According to r2SCAN, Sn4Ca2Sr (No. 15) has a states at the Fermi level of 0.20 per eV per atom. At the r2SCAN+U level, Mn3Mg2O8 (No. 12) (at 600 K) shows a cubic forces at classical thermal displacements percent of harmonic of 19, a four phonon percent of heat carrying phonons scattering of 10 and a tunnelling percent of conductivity of 8. At the HSE06 level, Mo2FeBi3O12 (No. 15) shows an electronic permittivity of 5.10, a refractive index of 2.26, a birefringence of 0.097, a reflectance below the gap of 0.149 and an electronic polarisability of 34.3 Å³ per formula unit. According to HSE06, PrAuSn (P63mc) has a undoped conductivity over relaxation time (300 K) of 41 ×10¹⁸ per Ω m s, a undoped conductivity over relaxation time (600 K) of 45 ×10¹⁸ per Ω m s and a undoped conductivity over relaxation time (900 K) of 50 ×10¹⁸ per Ω m s. At the r2SCAN level, Au16Fe2Ti9 (No. 12) (far pair) (remark: doubtful: the cells may be in different spin or electronic states, so their differences needn't come from the stated change) shows an interaction energy of the pair (negative for attraction) of 0.094 eV. At the r2SCAN level, PdCa6Si2 (No. 189) shows a states at the Fermi level of 0.72 per eV per atom. According to r2SCAN, Na2SrP4O12 (P4/nbm) has a field gradient Vzz (Na) of 1.71 ×10²¹ V/m², a field gradient's asymmetry (Na) of 0.82, a quadrupole coupling size (Na) of 4.29 MHz, a highest NQR line (Na) of 2.38 MHz, a field gradient Vzz (Sr) of 1.95 ×10²¹ V/m² and a field gradient's asymmetry (Sr) of 0.00. At the r2SCAN level, Ce4ThO10 (I4/m) shows a bulk over shear modulus of 2.41, a longitudinal sound speed of 6.22 km/s, a transverse sound speed of 3.21 km/s, a mean sound speed of 3.60 km/s, a Debye temperature of 448 K and a minimum lattice thermal conductivity of 1.2 W/(m K). At the r2SCAN level, NiAuMn (No. 107) (remark: not the ground state) shows a lowest optical phonon at the zone centre (negative if imaginary) of 137.6 cm⁻¹. At the r2SCAN level, Ag2Pd6Ge (No. 189) shows a mean Bader charge (Pd) of -0.14 e, a mean Bader charge (Ag) of 0.11 e and a mean Bader charge (Ge) of 0.62 e. According to r2SCAN, HfRb4O4 (No. 2) has an energy above hull of 0.0 meV/atom, a cohesive energy of 4.53 eV/atom, a density of 4.73 g/cm³ and a formation energy with spin-orbit coupling of -2.225 eV/atom. At the r2SCAN level, Sn2Li3 (No. 11) shows a width of hyperbolic range of 0.25 eV and a mean interband ε2 from 800 to 2500 nm of 25. At the PBEsol level, Al3CoSc3Ge2 (No. 189) (+1% biaxial strain in the (10-10) plane) shows a volume of 17 Å³/atom. At the r2SCAN level, BaAl2O7B2 (No. 155) shows an electron mass (in the ab plane) of 0.56 m_e and an electron mass (along c) of 0.53 m_e. According to r2SCAN+rVV10, NaH2AsO4·H2O (No. 11) has a bulk modulus of 37 GPa. At the SevenNet-l3i5 (machine-learned potential) level, KBiRu2O6 (P4/mmm) shows a shear modulus (Hill average) of 46.84 GPa, a Young's modulus (Hill average) of 129.3 GPa, an elastic constant C11 of 237.4 GPa, an elastic constant C12 of 124.6 GPa, an elastic constant C13 of 160.9 GPa and an elastic constant C33 of 277.6 GPa. At the r2SCAN level, VSnSe2 (No. 166) shows a nearest neighbours (V–Se) of 2.52 Å and a nearest neighbours (Sn–Se) of 2.93 Å. According to r2SCAN, the (0001) ordered SnTa0.5Nb0.5S2 surface (No. 187) (Sn termination above S) has a work function of 3.2 eV. According to r2SCAN+rVV10 with HSE06 band edges, a mercury vacancy (V_Hg) in ordered Hg0.25Cd0.75Te (No. 215) (remark: further charges may be stable) has a transition level above valence band (+2/-1) of 0.04 eV, a transition level below conduction band (+2/-1) of 1.08 eV, a transition level above valence band (-1/-2) of 0.34 eV and a transition level below conduction band (-1/-2) of 0.78 eV. At the HSE06 + SOC level, holes in Pb8ZnB6O18 (No. 148) shows a highest power factor over relaxation time (300 K) of 6.0 ×10¹⁰ W/(m K² s), a highest power factor over relaxation time (600 K) of 9.4 ×10¹⁰ W/(m K² s) and a highest power factor over relaxation time (900 K) of 11 ×10¹⁰ W/(m K² s). At the r2SCAN level, Ga2InIr2 (No. 127) shows an interband ε2 (3 eV) of 9.4 and an interband ε2 (5 eV) of 11. At the r2SCAN level, Co2Ag3Ru (No. 156) (on the lattice of RuNi3Co2) shows a net magnetic moment of 0.6 μB/atom. According to r2SCAN, barytocalcite Ba0.5Ca0.5CO3 has a highest phonon frequency of 1592 cm-1, a highest longitudinal phonon frequency at gamma of 1591 cm-1, a mean phonon frequency of 524 cm-1, a Debye temperature of the mean phonon frequency of 1006 K, a widest phonon gap of 304 cm-1 and a zero point energy of 97.5 meV/atom. According to PBEsol, PdS (No. 194) (+2% biaxial strain in the (0001) plane, other dimensions held) has a density of states within about 0.2 eV of the Fermi level of 0.528 states/eV per atom, an energy relative to the unstrained cell of 11.15 meV/atom and a mean in-plane stress, positive in tension of 5.556 GPa.